Task: estimate the PET-MAD-S 1.6 (machine-learned potential) result for MoRu3 [Pmmm].
Answer: volume of the conventional unit cell 56.47 Å³ and number of formula units Z 1

Task: estimate the r²SCAN+rVV10 result for ullmannite-type IrSbSe.
Answer: volume of the conventional unit cell 239.0 Å³, number of atoms in the cell 12 and volume per atom 19.92 Å³